| formula | symmetry | system | method | remark | result |
|---|---|---|---|---|---|
| Sc3Se4 | C2/m, No. 12 | - | DFT (r2SCAN) | - | C44 38.7 GPa; C55 41.6 GPa; C66 49.5 GPa; C15 4.7 GPa; C25 -5.1 GPa; C35 18.4 GPa |
| In8IrO8 | Fm-3m, No. 225 | - | DFT (r2SCAN) | - | DOS at E_F 0.45 per eV per atom |
| Tl3AgMo2O8 | P-3m1, No. 164 | - | DFT (r2SCAN) | - | volume 17.7 Å3/atom |
| AgAlGeO4 | I-4 | - | PET-OMAD-S (machine-learned potential) | - | bulk modulus K 76 GPa |
| CrCu2 | Pnma, No. 62 | - | TM | not the ground state; doubtful | density of states within about 0.4 eV of the Fermi energy 0.891 states/eV per atom |
| K3Gd(BO3)2 | Pnma, No. 62 | - | DFT (r2SCAN) | - | E_form -2.67 eV per atom |
| YSbO3 | R3m, No. 160 | - | DFT (r2SCAN) | doubtful | harmonic average of the effective mass of holes over crystal directions 2.158 m_0 |
| a-O-In-Ga-Zn (14.3 at.% In, 14.3 at.% Ga and 14.3 at.% Zn, balance O) | - | Cl_i defect, site-averaged | DFT (r2SCAN) | the same calculation in HSE06 failed its lab check; a learned potential made the glass | trap level E_t − E_v (+1/0) 0.87 eV; trap level E_t − E_v (0/-1) 0.39 eV; trap level E_t − E_v (+1/-1) 0.63 eV |